Calculated properties

Crystal  Symmetry  Theory  Result
Zr₅Ta  P-62m, No. 189  DFT-LDA  unit cell volume 125.7 Å³; number of formula units Z 1; volume per atom 20.94 Å³
Y2HfS5  Pnma  r2SCAN meta-GGA  unit cell volume (32 atoms) 648.3 Å³